Calculated properties

GFN1-xTB (tight binding) predicts that CV2 [Pbcn] has a unit cell volume of 133.7 Å³ and a number of formula units Z of 4.

r²SCAN+U gives tavorite-type NaFeSO4F a unit cell volume (Z = 4) of 383.0 Å³ and a volume per atom of 11.97 Å³.

HSEsol gives rubidium niobate (RbNbO3) [P4mm] a unit cell volume (5 atoms) of 79.30 Å³.

r²SCAN gives painite (CaAl9ZrO18B) a unit cell volume of 558.0 Å³ and a number of atoms in the cell of 60.

GGA-PBEsol gives Ru2TaNbN4 [P3m1] a unit cell volume (8 atoms) of 97.96 Å³.

r²SCAN+rVV10 predicts that manganese ditelluride (MnTe2) [R-3m] has a unit cell volume (hexagonal axes, 18 atoms) of 481.0 Å³.

GGA-PBEsol predicts that C54 TiGe2 [Fddd] has a unit cell volume (Z = 8) of 371.8 Å³.

WC predicts that AgGeP2 [I-42d] has a unit cell volume of 334.1 Å³, a number of formula units Z of 4 and a volume per atom of 20.88 Å³.

MACE-MPA-0 (machine-learned potential) gives GaAlFe2La4C2 [I4/mmm] a unit cell volume of 423.1 Å³, a number of formula units Z of 2 and a volume per atom of 21.15 Å³.

PET-OMat-S (machine-learned potential) gives ScZnGaO4 [Imma] a unit cell volume of 323.4 Å³ and a number of atoms in the cell of 28.

MACE-MPA-0 (machine-learned potential) predicts that Ni2CuW [I-4m2] has a unit cell volume (8 atoms) of 97.89 Å³.

r²SCAN predicts that Cs3N4H15 [I-43d] has a unit cell volume (88 atoms) of 1124 Å³.

HSEsol predicts that InPd3Sr2 [R-3m] has a unit cell volume (hexagonal axes) of 383.8 Å³, a number of atoms in the cell of 18 and a volume per atom of 21.32 Å³.

PET-OMat-S (machine-learned potential) predicts that NiMo2W [I4/mmm] has a unit cell volume of 117.8 Å³ and a number of formula units Z of 2.

r²SCAN+U predicts that CsTiF4 [P4/mmm] has a unit cell volume of 106.6 Å³ and a number of formula units Z of 1.

GGA-PBEsol gives SnSc4O8 [C2/m] a unit cell volume of 326.7 Å³ and a number of atoms in the cell of 26.